Compound; Space group; Method; Result
CoNi3Pt; P21/m, No. 11; r2SCAN; "EFG V_zz (Co) -1.91 ×10²¹ V/m²; asymmetry parameter of the electric field gradient at Co 0.26; size of the Co NMR quadrupolar coupling C_Q 19.4 MHz; Co NQR frequency ν_NQR (highest line) 4.13 MHz"
Sc3BC3; Cmcm; r2SCAN; "EFG V_zz (B) -3.30 ×10²¹ V/m²; asymmetry parameter of the electric field gradient at B 0.03; size of the B NMR quadrupolar coupling C_Q 3.24 MHz; B NQR frequency ν_NQR (highest line) 1.62 MHz"
Ba2Pd4Sn3As; P-4m2, No. 115; r2SCAN; "EFG V_zz (Ba) 1.35 ×10²¹ V/m²; asymmetry parameter of the electric field gradient at Ba 0.98; size of the Ba NMR quadrupolar coupling C_Q 7.68 MHz; Ba NQR frequency ν_NQR (highest line) 4.41 MHz; EFG V_zz (As) -12.2 ×10²¹ V/m²; asymmetry parameter of the electric field gradient at As 0.00"
LiVMoO6; Cm, No. 8; r2SCAN; "EFG V_zz (Li) -0.172 ×10²¹ V/m²; asymmetry parameter of the electric field gradient at Li 0.80; size of the Li NMR quadrupolar coupling C_Q 0.166 MHz; Li NQR frequency ν_NQR (highest line) 0.091 MHz; EFG V_zz (V) -4.78 ×10²¹ V/m²; asymmetry parameter of the electric field gradient at V 0.65"